According to r2SCAN meta-GGA, Y2Rh3Al9 in Cmcm has an Y 4d projected DOS at the Fermi level (states/eV per Y atom) of 0.65, a Rh 4d projected DOS at the Fermi level (states/eV per Rh atom) of 0.29 and an Al 3p projected DOS at the Fermi level (states/eV per Al atom) of 0.22.

At the r2SCAN meta-GGA level, Cu6GeNbS8 in P63mc shows a Cu 3d projected DOS at the Fermi level (states/eV per Cu atom) of 0.52, a Ge 4s projected DOS at the Fermi level (states/eV per Ge atom) of 0.004, a Ge 4p projected DOS at the Fermi level (states/eV per Ge atom) of 0.032, a Nb 4d projected DOS at the Fermi level (states/eV per Nb atom) of 0.15 and a S 3p projected DOS at the Fermi level (states/eV per S atom) of 0.41.

According to r2SCAN meta-GGA, the calcium scandium nickel arsenide Ca2ScNi3As4 in P-4m2 has a Ca 3d projected DOS at the Fermi level (states/eV per Ca atom) of 0.12, a Sc 3d projected DOS at the Fermi level (states/eV per Sc atom) of 0.49, a Ni 3d projected DOS at the Fermi level (states/eV per Ni atom) of 0.70, an As 4s projected DOS at the Fermi level (states/eV per As atom) of 0.029 and an As 4p projected DOS at the Fermi level (states/eV per As atom) of 0.27.

According to r2SCAN meta-GGA, CoNb4C2S4 in P2/m has a Co 3d projected DOS at the Fermi level (states/eV per Co atom) of 0.68, a Nb 4d projected DOS at the Fermi level (states/eV per Nb atom) of 0.36, a C 2p projected DOS at the Fermi level (states/eV per C atom) of 0.064 and a S 3p projected DOS at the Fermi level (states/eV per S atom) of 0.15.

At the r2SCAN meta-GGA level, the strontium rhodium bismuth arsenide Sr2Rh4BiAs3 in P-4m2 shows a Sr 4d projected DOS at the Fermi level (states/eV per Sr atom) of 0.35, a Rh 4d projected DOS at the Fermi level (states/eV per Rh atom) of 0.66, a Bi 6s projected DOS at the Fermi level (states/eV per Bi atom) of 0.065, a Bi 6p projected DOS at the Fermi level (states/eV per Bi atom) of 0.33, an As 4s projected DOS at the Fermi level (states/eV per As atom) of 0.040 and an As 4p projected DOS at the Fermi level (states/eV per As atom) of 0.39.

At the r2SCAN meta-GGA level, the lanthanum yttrium sulfide La3Y4S8 in C2/m shows a La 5d projected DOS at the Fermi level (states/eV per La atom) of 0.55, a La 4f projected DOS at the Fermi level (states/eV per La atom) of 0.15, an Y 4d projected DOS at the Fermi level (states/eV per Y atom) of 0.62 and a S 3p projected DOS at the Fermi level (states/eV per S atom) of 0.053.

According to r2SCAN meta-GGA, Ni2CoAl in F-43m has a Ni 3d projected DOS at the Fermi level (states/eV per Ni atom) of 1.02, a Co 3d projected DOS at the Fermi level (states/eV per Co atom) of 0.92 and an Al 3p projected DOS at the Fermi level (states/eV per Al atom) of 0.30.

According to r²SCAN+U, CoPtAsO6 in P-31c has a Co 3d projected DOS at the Fermi level (states/eV per Co atom) of 0.39, a Pt 5d projected DOS at the Fermi level (states/eV per Pt atom) of 0.70, an As 4s projected DOS at the Fermi level (states/eV per As atom) of 0.007, an As 4p projected DOS at the Fermi level (states/eV per As atom) of 0.013 and an O 2p projected DOS at the Fermi level (states/eV per O atom) of 0.33.

According to r2SCAN meta-GGA, YAuGa6 in P4/mmm has an Y 4d projected DOS at the Fermi level (states/eV per Y atom) of 0.28, an Au 5d projected DOS at the Fermi level (states/eV per Au atom) of 0.045, a Ga 4s projected DOS at the Fermi level (states/eV per Ga atom) of 0.057 and a Ga 4p projected DOS at the Fermi level (states/eV per Ga atom) of 0.13.

According to r2SCAN meta-GGA, Ba2IrIn6 intermetallic in P-3m1 has a Ba 5d projected DOS at the Fermi level (states/eV per Ba atom) of 0.49, an Ir 5d projected DOS at the Fermi level (states/eV per Ir atom) of 0.65, an In 5s projected DOS at the Fermi level (states/eV per In atom) of 0.049 and an In 5p projected DOS at the Fermi level (states/eV per In atom) of 0.41.

According to r2SCAN meta-GGA, Ca3Au intermetallic in Cmcm has a Ca 3d projected DOS at the Fermi level (states/eV per Ca atom) of 0.63 and an Au 5d projected DOS at the Fermi level (states/eV per Au atom) of 0.037.

At the r2SCAN meta-GGA level, YCo3Sn2 in P6/mmm shows an Y 4d projected DOS at the Fermi level (states/eV per Y atom) of 0.60, a Co 3d projected DOS at the Fermi level (states/eV per Co atom) of 0.69, a Sn 5s projected DOS at the Fermi level (states/eV per Sn atom) of 0.024 and a Sn 5p projected DOS at the Fermi level (states/eV per Sn atom) of 0.22.

According to r2SCAN meta-GGA, YGa5Al intermetallic in P4/mmm has an Y 4d projected DOS at the Fermi level (states/eV per Y atom) of 0.40, a Ga 4s projected DOS at the Fermi level (states/eV per Ga atom) of 0.10, a Ga 4p projected DOS at the Fermi level (states/eV per Ga atom) of 0.26 and an Al 3p projected DOS at the Fermi level (states/eV per Al atom) of 0.11.

According to r2SCAN meta-GGA, Au8In3 intermetallic in C2/m has an Au 5d projected DOS at the Fermi level (states/eV per Au atom) of 0.079, an In 5s projected DOS at the Fermi level (states/eV per In atom) of 0.14 and an In 5p projected DOS at the Fermi level (states/eV per In atom) of 0.34.

At the r²SCAN+rVV10 level, the bismuth tin sulfide BiSn3S6 in P21/m shows a Bi 6s projected DOS at the Fermi level (states/eV per Bi atom) of 0.027, a Bi 6p projected DOS at the Fermi level (states/eV per Bi atom) of 0.082, a Sn 5s projected DOS at the Fermi level (states/eV per Sn atom) of 0.22, a Sn 5p projected DOS at the Fermi level (states/eV per Sn atom) of 0.064 and a S 3p projected DOS at the Fermi level (states/eV per S atom) of 0.20.

According to r2SCAN meta-GGA, Mg6RhPd2 intermetallic in P-3m1 has a Rh 4d projected DOS at the Fermi level (states/eV per Rh atom) of 0.57 and a Pd 4d projected DOS at the Fermi level (states/eV per Pd atom) of 0.18.